DFT results

According to DFT-r2SCAN, CsSbPoO6 in Imma has a cell volume V of 580.7 Å³ and a number of atoms in the cell of 36.
At the BEEF-vdW level, Sr4CaCdPNBi2 in P4mm shows a unit cell volume of 314.7 Å³ and a number of formula units Z of 1.
At the DFT-PBEsol level, SrCaZnP2 in Cmc21 shows a unit cell volume of 452.7 Å³ and a number of formula units Z of 4.
According to DFT-r2SCAN, Ho3Ir2Cu4Si6 in I4/mmm has a unit cell volume (Z = 2) of 472.2 Å³.
At the DFT-HSE06 level, Mg3ZnS4 in P-43m shows a unit cell volume of 175.6 Å³, a number of formula units Z of 1 and a volume per atom of 21.95 Å³.
At the DFT-r2SCAN level, ScNi4B in P6/mmm shows a cell volume V (12 atoms) of 137.2 Å³.
At the PET-OMat-S (machine-learned potential) level, CuAu-type InGaP2 shows a unit cell volume of 94.22 Å³, a number of atoms in the cell of 4 and a volume per atom of 23.56 Å³.
According to r2SCAN+rVV10, IrIBr2 in C2/m has a unit cell volume of 453.4 Å³ and a number of atoms in the cell of 16.
At the r2SCAN+rVV10 level, LiTi3Te6 in P-3m1 shows a cell volume (10 atoms) of 258.2 Å³ and a volume per atom of 25.82 Å³.
At the SCAN+rVV10 level, In7P2As2Sb3 in I-4m2 shows a conventional cell volume (Z = 2) of 834.3 Å³ and a volume per atom of 29.80 Å³.
At the DFT-PBEsol level, Pb2Ge3Si7 in Cm shows a unit cell volume of 553.5 Å³ and a number of atoms in the cell of 24.
According to r2SCAN+rVV10, TaSn3Te5SSe2 in Pm has a unit cell volume (Z = 1) of 355.5 Å³.
At the DFT-PBEsol level, Fe3Ni in Fm-3m shows a conventional cell volume (16 atoms) of 177.5 Å³.
At the DFT-r2SCAN level, ScCrC2 in P6_3/mmc shows a unit cell volume of 83.20 Å³ and a number of atoms in the cell of 8.
According to DFT-r2SCAN, SrSiF6 in R-3 has a cell volume V (hexagonal axes, Z = 3) of 329.0 Å³.
At the DFT-HSE06 level, Sc4AgNi2Li in R-3m shows a unit cell volume (hexagonal axes) of 422.8 Å³, a number of formula units Z of 3 and a volume per atom of 17.62 Å³.